iron aluminum germanide Fe4Al4Ge (P4/m, No. 83) / r2SCAN / formation energy -0.10 eV/atom